First-principles data

Hf3Zr4TaN8 (space group R-3m) by DFT-r2SCAN => PDOS(E_F) of hafnium 5d orbitals per eV per atom of Hf 0.36, PDOS(E_F) of zirconium 4d orbitals per eV per atom of Zr 0.58, PDOS(E_F) of tantalum 5d orbitals per eV per atom of Ta 0.77, PDOS(E_F) of nitrogen 2p orbitals per eV per atom of N 0.11
BaPd4In6 (space group P-6m2) by DFT-r2SCAN (remark: metallic, and in good metals electrons carry most of the heat) => Pugh's ratio B/G 2.60, longitudinal wave velocity 3.86 km s⁻¹, transverse elastic wave velocity v_t 1.94 km s⁻¹, Debye sound velocity v_D 2.18 km s⁻¹, Θ_D 233 K, minimum lattice thermal conductivity κ_min 0.55 W m⁻¹ K⁻¹
PuPb2 (space group I4_1/amd) by DFT-r2SCAN => PDOS(E_F) of plutonium 6d orbitals per eV per atom of Pu 0.35, PDOS(E_F) of plutonium 5f orbitals per eV per atom of Pu 1.96, PDOS(E_F) of lead 6s orbitals per eV per atom of Pb 0.041, PDOS(E_F) of lead 6p orbitals per eV per atom of Pb 0.29
BaRhZnIn2 (space group P4/mmm) by DFT-r2SCAN => imaginary part of the interband dielectric function at 3 eV 12, imaginary part of the interband dielectric function at 5 eV 5.5
film of cubic ZrIr3(100) on tetragonal CdZnTe2(001) [zincblende (100)] by r²SCAN+rVV10 with HSE06 band edges (remark: this method failed a lab check: a barrier's change between two metals on one substrate) => electron injection barrier 1.05 eV, hole injection barrier 0.479 eV
IrInGe (space group Pnma) by DFT-r2SCAN => E_form -0.2 eV atom⁻¹
Sr2PtAgAl4 (space group Amm2) by DFT-r2SCAN => DOS(E_F) (with SOC) 0.43 per eV per atom
Nd2PdGa12 (space group P4/nbm) by DFT-r2SCAN => PDOS(E_F) of neodymium 5d orbitals per eV per atom of Nd 0.37, PDOS(E_F) of palladium 4d orbitals per eV per atom of Pd 0.11, PDOS(E_F) of gallium 4s orbitals per eV per atom of Ga 0.056, PDOS(E_F) of gallium 4p orbitals per eV per atom of Ga 0.16
chalcostibite CuSbS2 (space group Pnma), N at the S position, site 4c at 0.12 0.25 0.32, in the growth that favours it most by r²SCAN+rVV10 with HSE06 band edges (remark: further charges may be stable) => midgap formation energy 2.16 eV
BaTl2Pb4 (space group C2/m) by DFT-r2SCAN => average volume per atom 34 Å³/atom
ScHf2Mn9 (space group P1) by DFT-r2SCAN => elastic stiffness constant C44 51.9 GPa, elastic stiffness constant C55 63.6 GPa, elastic stiffness constant C66 70.3 GPa, elastic stiffness constant C14 2.4 GPa, elastic stiffness constant C15 -2.5 GPa, elastic stiffness constant C16 -0.6 GPa
Mn3Pt (space group P-4m2) by DFT-r2SCAN => direction-averaged coefficient of linear thermal expansion (CLTE) at 300 K 12.8 ppm/K, mean coefficient of linear thermal expansion from 300 to 1000 K 13.3 ppm/K, full-QHA average linear expansion coefficient α at 300 K 13.7 ppm/K, thermal expansivity due to electrons -0.1 ppm/K, Gruneisen constant at 300 K 1.71, thermal pressure coefficient at 300 K 4.6 MPa/K
Ca2RuH6 (space group Fm-3m), n-type conduction by r²SCAN + SOC => peak τ-scaled power factor σS²/τ at 300 K 10 ×10¹⁰ W/(m K² s), peak τ-scaled power factor σS²/τ at 600 K 28 ×10¹⁰ W/(m K² s), peak τ-scaled power factor σS²/τ at 900 K 47 ×10¹⁰ W/(m K² s)
Sc4AuZnGa2 (space group R-3m) by DFT-r2SCAN => avg. Bader charge (Sc) 1.49 e, avg. Bader charge (Au) -1.94 e, avg. Bader charge (Zn) -1.13 e, avg. Bader charge (Ga) -1.44 e
AgAlO2 (space group Fmmm) by DFT-r2SCAN => E_form -2.0 eV atom⁻¹
Ca2Cu (space group Pnma) by r²SCAN+rVV10 => principal EFG component V_zz at the Cu site 3.08 ×10²¹ V/m², η_Q(Cu) 0.57, modulus of the copper nuclear quadrupole coupling e²Qq/h 16.4 MHz, maximum copper nuclear quadrupole resonance (NQR) frequency 8.63 MHz